First-principles data

compound  space group  system  theory  result
LiFeHP2O7  P-1  -  r2SCAN+U shifted to the HSE06 gap  zero-frequency electronic refractive index 1.65; optical dielectric constant 2.72; RI at 589 nm 1.67; optical anisotropy Δn in the long-wavelength limit 0.056; 589 nm birefringence 0.057; Abbe's number 66
PtCu6  R-3m, #166  -  r²SCAN  N(E_F) with SOC 0.31 per eV per atom; SOC-corrected cohesive energy 4.11 eV/atom
RbAgF2(10-10) slab  R-3m, #166  thickness t = 7.1 Å  HSE06  calculated minimum direct band gap 3.579 eV
Sr2MgAg3Zn4  P-4m2, #115  -  r²SCAN  ratio of absorption cross-section to particle volume for a small sphere suspended in water at wavelengths of 400 to 700 nm 28 μm²/μm³; ratio of absorption cross-section to particle volume for a small sphere suspended in water at wavelengths of 700 to 1350 nm 2.8 μm²/μm³